Simulation summary

intermetallic Sc3CoAg2 in P4/mmm, #123, at the lattice parameters of Sc3CoCu2; PBEsol+DMFT; γel 11.316 mJ/(mol K²)
intermetallic WMn2Al in P4/mmm, #123, at the lattice parameters of WMn2In; PBEsol+DMFT; γel 21.500 mJ/(mol K²)
intermetallic Os4FeGa5 in P4/mmm, #123, +1.6% (110) biaxial strain, out-of-plane dimension fixed; PBEsol+DMFT; γel 33.94 mJ/(mol K²)
Ni in Im-3m, #229; PBEsol+DMFT; γel 13.45 mJ/(mol K²); vs experimental value: Ni (Fm-3m): Sommerfeld coefficient = 7.02 mJ/(mol K²) (low-temperature specific heat)